Crystal & Space group & Theory & Remark & Result \\
\hline
hcp niobium metal & P6$_{3}$/mmc, hexagonal & DFT (r2SCAN) & - & unit cell volume 37.01 Å³; number of atoms in the cell 2 \\
BGaP$_{2}$ & P-4m2, tetragonal & PBE+D3(BJ) & - & volume of the conventional unit cell (4 atoms) 62.81 Å³ \\
GaAl3SbPAs2 & Amm2 & SCAN & doubtful: the cell isn't fully relaxed & volume of the unit cell 378.2 Å³; number of formula units Z 2; volume per atom 23.64 Å³ \\
Hf$_{2}$N$_{2}$Te & Immm, orthorhombic & hybrid DFT (HSE06) & - & unit cell volume (Z = 2) 191.3 Å³ \\
AgMg2GaSe4 & I-42m & HSEsol & - & unit cell volume (Z = 2) 400.2 Å³; volume per atom 25.01 Å³ \\
Ti$_{6}$PtGe$_{2}$ & P-62m, hexagonal & DFT (r2SCAN) & - & cell volume V 147.7 Å³; number of formula units Z 1 \\
NaInGe2O6 & C2/c & r²SCAN+rVV10 & - & conventional cell volume (Z = 4) 494.8 Å³ \\
TiNbCo$_{2}$Cu & Pmc2$_{1}$, orthorhombic & PET-OMat-S (machine-learned potential) & - & volume of the unit cell 137.8 Å³; number of formula units Z 2; volume per atom 13.78 Å³ \\
Cu$_{16}$CdGa$_{15}$Se$_{16}$S$_{15}$At & P1, triclinic & DFT-PBEsol & - & volume of the conventional unit cell (64 atoms) 1299 Å³ \\
SrCoHgGa$_{2}$ & P4/mmm, tetragonal & MACE-MPA-0 (machine-learned potential) & - & cell volume V (5 atoms) 109.8 Å³; volume per atom 21.96 Å³ \\
ordered Ag$_{2}$SiSe$_{0.5}$S$_{0.5}$Te$_{2}$ & Cm, monoclinic & hybrid DFT (HSE06) & - & unit-cell volume 667.9 Å³; number of atoms in the cell 24 \\
TaWS$_{4}$ & Pmma, orthorhombic & r²SCAN+rVV10 & - & unit cell volume (Z = 2) 226.1 Å³ \\
NaAlSi2N4 & I-4 & PET-OMAD-S+D3(BJ) (machine-learned potential) & - & cell volume (16 atoms) 163.6 Å³; volume per atom 10.22 Å³ \\
SiSn & P6$_{3}$/mmc, hexagonal & DFT-PBEsol & - & cell volume 214.5 Å³; number of formula units Z 4 \\
C$_{7}$Br$_{9}$N & Fdd2, orthorhombic & r²SCAN+D3(BJ) & - & unit cell volume (Z = 8) 3196 Å³ \\
KSc$_{3}$In$_{2}$Se$_{2}$S$_{4}$ & C2/m, monoclinic & r²SCAN+rVV10 & - & unit cell volume (Z = 2) 560.6 Å³ \\
Sb4S3 & Pnma & r²SCAN+D4 & - & unit cell volume 877.8 Å³; number of atoms in the cell 28; volume per atom 31.35 Å³ \\
ZrMo2SiC4 & P3m1 & LAK & - & unit cell volume (Z = 1) 105.8 Å³ \\
K2AgRhF6 & Fm-3m & DFT (r2SCAN) & - & unit-cell volume 635.2 Å³; number of formula units Z 4 \\
HgO & P63/mmc & r²SCAN+D4 & - & cell volume 67.04 Å³; number of atoms in the cell 4 \\
SiGe & P-6m2, hexagonal & revPBE & - & unit cell volume 177.7 Å³; number of formula units Z 4 \\
FePt$_{3}$Ni$_{8}$ & P2/m, monoclinic & EAM (force field) & - & unit-cell volume (Z = 1) 137.9 Å³ \\
Cs$_{2}$PdC$_{2}$ & P-3m1, trigonal & PET-OMat-S (machine-learned potential) & - & cell volume V 151.9 Å³; number of atoms in the cell 5 \\
La$_{2}$YAlO$_{6}$ & P-6m2, hexagonal & SCAN & - & conventional cell volume 150.7 Å³; number of atoms in the cell 10 \\